DFT results

| compound | space group | functional | density [g/cm³] | energy above competing phases [meV/atom] | cohesive energy [eV/atom] |
|---|---|---|---|---|---|
| Li7N2Cl | Cmcm, No. 63 | r2SCAN | 1.69 | 26 | 2.95 |